r²SCAN gives iron nickel telluride (FeNi2Te4) (C2/m) (at 7.5 GPa) a lowest optical phonon at the zone centre (negative if imaginary) of 61.31 cm⁻¹.
HSE06+D3(BJ) gives niobium telluride (Nb2Te) (P4/nmm) a lowest optical phonon at the zone centre (negative if imaginary) of 51.84 cm⁻¹.
LDA predicts that gold indium sulfide (AuInS2) (R-3m) has a lowest optical phonon at the zone centre (negative if imaginary) of 62.83 cm⁻¹.
r²SCAN gives barium molybdenum oxide (Ba3MoO6) (C2/m) a lowest optical phonon at the zone centre (negative if imaginary) of 68.34 cm⁻¹, a mean electronic relative permittivity of 4.468 and a long-wavelength refractive index (mean over directions) of 2.114.